Calculated properties

RPA@r2SCAN run on Co2ZrSi2 (I4/mmm, No. 139) finished: formation energy = -0.70 eV per atom
HSE06 hybrid DFT run on Cu2AuIn (P4/mmm, No. 123) (remark: doubtful: it includes the strain energy of another functional's geometry) finished: formation energy = -0.12 eV per atom
GGA-PBEsol run on VMnIn (I4mm, No. 107) finished: formation energy = 0.05 eV per atom
r2SCAN meta-GGA run on SrPtAl (Pbcm, No. 57) finished: formation energy = -0.93 eV per atom